Simulation summary

Task: estimate the PBE result for NbZr3N4 (Pm-3m, cubic).
Answer: unit cell volume (8 atoms) 94.20 Å³

Task: estimate the r²SCAN+D3(BJ) result for TiSn3SSe7 (P3m1).
Answer: unit cell volume (Z = 1) 298.2 Å³

Task: estimate the r²SCAN result for Zn3BeTe4 (I-42m, tetragonal).
Answer: unit cell volume (Z = 2) 431.4 Å³ and volume per atom 26.96 Å³

Q: What does PBE give for Al4Ga2Fe (Cmcm, orthorhombic)?
A: The conventional cell volume is 430.4 Å³ and the number of atoms in the cell is 28.

Task: estimate the PBE result for ZrTiV2Co4Si4 (Pm).
Answer: volume of the unit cell 155.9 Å³, number of formula units Z 1 and volume per atom 12.99 Å³

Q: What does r²SCAN give for BiIn2CuPd (P3m1, trigonal)?
A: The unit cell volume is 107.9 Å³ and the number of atoms in the cell is 5.

Q: What does LDA give for NbPt3 (P21/m)?
A: The cell volume V is 241.8 Å³ and the number of atoms in the cell is 16.

Q: What does r²SCAN+rVV10 give for ThLiKBr6 (P-31c, trigonal)?
A: The cell volume is 620.5 Å³, the number of atoms in the cell is 18 and the volume per atom is 34.47 Å³.

Q: What does PBEsol give for TeS (P6_3/mmc, hexagonal)?
A: The volume of the conventional unit cell (4 atoms) is 88.13 Å³.

Task: estimate the PBEsol result for ZnGa2S4 (C2).
Answer: unit cell volume 288.7 Å³, number of formula units Z 2 and volume per atom 20.62 Å³

Task: estimate the BEEF-vdW result for Rh4TiIn3 (P4/mmm, tetragonal).
Answer: unit cell volume 133.4 Å³ and number of atoms in the cell 8

Q: What does MACE-MPA-0 (machine-learned potential) give for Ga2ScY5O2 (Amm2, orthorhombic)?
A: The unit cell volume (20 atoms) is 409.8 Å³.

Task: estimate the PET-MAD-S 1.6 (machine-learned potential) result for SnTiSr2O6 (I4/m, tetragonal).
Answer: cell volume V (20 atoms) 252.0 Å³

Task: estimate the HSE06 result for NaAg3O4 (Pm-3n).
Answer: unit-cell volume (Z = 2) 202.4 Å³ and volume per atom 12.65 Å³

Task: estimate the PBEsol result for CuAl2-type CrSb2.
Answer: unit cell volume 232.8 Å³ and number of formula units Z 4

Task: estimate the PET-OMAD-S (machine-learned potential) result for AlGa3N4 (Cm, monoclinic).
Answer: unit-cell volume 178.4 Å³, number of formula units Z 2 and volume per atom 11.15 Å³

Task: estimate the optB88-vdW result for SbS2 (C2/c, monoclinic).
Answer: cell volume 586.3 Å³ and number of atoms in the cell 24

Q: What does SCAN give for Al3InPAs3 (Pmm2, orthorhombic)?
A: The unit-cell volume is 187.1 Å³ and the number of formula units Z is 1.

Task: estimate the vdW-DF3-opt2 result for alpha-GeSe.
Answer: unit-cell volume (Z = 4) 185.9 Å³ and volume per atom 23.24 Å³

Task: estimate the MACE-MPA-0 (machine-learned potential) result for Cr2CdTe4 (Fd-3m, cubic).
Answer: conventional cell volume (56 atoms) 1618 Å³

Task: estimate the r²SCAN+SOC result for MoSi4C5 (P3m1, trigonal).
Answer: volume of the unit cell (Z = 1) 108.7 Å³

Task: estimate the r²SCAN result for Cd2OS (I-42d, tetragonal).
Answer: conventional cell volume 324.2 Å³ and number of formula units Z 4

Q: What does PBE give for TiCrN2 (P4/mmm)?
A: The volume of the unit cell is 37.03 Å³, the number of formula units Z is 1 and the volume per atom is 9.257 Å³.

Task: estimate the PET-MAD-S 1.6 (machine-learned potential) result for SnSi2CGe2 (Cm, monoclinic).
Answer: unit cell volume 224.6 Å³, number of formula units Z 2 and volume per atom 18.72 Å³